compound; space group; method; remark; total magnetic moment [μB/formula unit]
NiMn₄F₁₀; P4₂/mnm, No. 136; r2SCAN+U; -; 0.00
Na₈Fe₃S₈; C2, No. 5; DFT (r2SCAN); -; 4.00
LiLu₂Pd₃; P4/mmm, No. 123; DFT-PBEsol; -; 0.00
BaSn2BrF5; P4mm; DFT (r2SCAN); -; 0.00
TlYTe₂; R-3m, No. 166; r2SCAN+rVV10; -; 0.00
BiFeCl₄; C2/m, No. 12; DFT (r2SCAN); -; 0.00
Ba₃Ni₂O₄(PO₄)₂; C2/m, No. 12; PBE0; -; 0.89
K4MnZnTe4; I222; mBJ; another spin order may be lower; 5.0
SrTi₂B₂O₇; R32, No. 155; SCAN; another spin order may be lower; 2.00
Cs₂HgSiTe₄; P-1, No. 2; r2SCAN+rVV10; -; 0.00
CaPbHg₃Cl₁₂; C2, No. 5; HSE06+D3; -; 0.00
LiTiCoSi; F-43m, No. 216; DFT (r2SCAN); -; 0.00
W₄Re₂C₅; R-3m, No. 166; DFT (r2SCAN); -; 0.00
Sr₂Ca₅Zn₂As₂Se₆; P3m1, No. 156; r2SCAN+rVV10; -; 0.00
Nb5C4; I4/m; DFT (r2SCAN); -; 0.00
RbNaTiTe₃; Cmcm, No. 63; r2SCAN+rVV10; -; 0.00
Co₃Ni₂; P4/mmm, No. 123; LDA (VWN); -; 6.21
CuTiNbO₅; P2₁, No. 4; DFT (r2SCAN); -; 0.00
Na2MnGeO4; Pc; r2SCAN+U; -; 0.00
LiMn2; I4/mmm; DFT (r2SCAN); -; 0.00
SnSiO₄; P2/c, No. 13; DFT (r2SCAN); -; 0.00
In3AsTe3; Cm; r2SCANh; -; 0.00
wolframite indium niobate; -; DFT (r2SCAN); -; 0.00
LiCoPt₂; P4/mmm, No. 123; DFT (r2SCAN); the magnetic order is undecided; 0.00